[r2SCAN+rVV10] BaAg2Hg2O4 (P4/nbm): unit-cell volume = 323.3 Å³, number of atoms in the cell = 18, volume per atom = 17.96 Å³
[DFT-r2SCAN] Cu₆BN (P3̄m1): cell volume V = 179.7 Å³, number of formula units Z = 2
[r2SCAN+rVV10] radium zirconium sulfide (Ra₂ZrS₄) (I4/mmm): conventional cell volume = 403.9 Å³, number of atoms in the cell = 14
[DFT-r2SCAN] intermetallic Ca₂Au₃Bi (Pmm2): cell volume (6 atoms) = 145.4 Å³
[r2SCAN+rVV10] C7H9LiO9S (P-1): cell volume = 493.6 Å³, number of atoms in the cell = 54
[DFT-PBEsol] Hg₄PbSiP₄ (Amm2) (remark: doubtful: the cell's symmetry or starting geometry may have kept it from a lower structure): unit cell volume = 465.3 Å³, number of formula units Z = 2, volume per atom = 23.26 Å³
[MACE-MPA-0 (machine-learned potential)] intermetallic Co₅Al₄Pb (P4/mmm): unit cell volume (10 atoms) = 128.3 Å³, volume per atom = 12.83 Å³
[DFT (LDA)] Sn₃Ge₃Pb₂ (R3m): volume of the unit cell (hexagonal axes) = 712.9 Å³, number of formula units Z = 3
[r2SCAN+U] II-NaFeP₂O₇: unit-cell volume (Z = 4) = 517.0 Å³
[PET-OMAD-S (machine-learned potential)] Tl₄Ga₄Se₂TeS₅ (Pm): unit cell volume = 393.0 Å³, number of formula units Z = 1
[DFT-r2SCAN] angelellite (Fe₄As₂O₁₁) (remark: not the ground state): conventional cell volume (17 atoms) = 191.7 Å³, volume per atom = 11.28 Å³
[rVV10] indium gallium aluminum arsenide (InGa₂AlAs₄) (R3m): conventional cell volume (hexagonal axes, 24 atoms) = 615.7 Å³
[DFT-r2SCAN] HfSiO₄ (Cmmm): volume of the unit cell = 120.9 Å³, number of atoms in the cell = 12
[SevenNet-0 (machine-learned potential)] MnP-type PtSi: cell volume = 123.4 Å³, number of atoms in the cell = 8
[r2SCAN+U] calcium chromium niobium oxide (Ca₁₆Cr₁₅NbO₄₈) (P1̄): unit cell volume (Z = 1) = 848.8 Å³
[DFT-r2SCAN] Ba₃La₉O₁₅N (Pm): volume of the unit cell (Z = 1) = 494.5 Å³
[r2SCAN+rVV10] cesium lead fluoride (CsPb₂F₅) (P3̄m1): cell volume (8 atoms) = 160.4 Å³, volume per atom = 20.05 Å³
[DFT-r2SCAN] PbHf2O6 (P321): unit cell volume = 346.1 Å³, number of atoms in the cell = 27
[r2SCAN+rVV10] silver technetium fluoride (AgTcF₇) (P1̄): unit-cell volume = 270.4 Å³, number of formula units Z = 2
[r2SCANh] perovskite FeTiO₃ (Pnma): unit cell volume (20 atoms) = 197.0 Å³
[DFT-PBEsol] cubic Ca₃NAs: unit-cell volume = 104.5 Å³, number of atoms in the cell = 5, volume per atom = 20.90 Å³
[DFT (LDA)] BaGa2Si2O8 (C2/c): volume of the unit cell (Z = 8) = 1480 Å³
[DFT-r2SCAN] copper tantalum oxide (Cu₂TaO₃) (P2): unit cell volume = 940.3 Å³, number of formula units Z = 12, volume per atom = 13.06 Å³
[DFT-r2SCAN] calcium tin oxide (CaSn₂O₅) (Pbam): volume of the conventional unit cell = 422.7 Å³, number of formula units Z = 4